| Compound | Symmetry | Method | Result |
|---|---|---|---|
| Os2OBr8 | C2/m | r2SCAN+rVV10 | cell volume (22 atoms) 625.7 Å³ |
| AlTlPAs | P3m1 | DFT-PBEsol | cell volume 299.4 Å³; number of formula units Z 3 |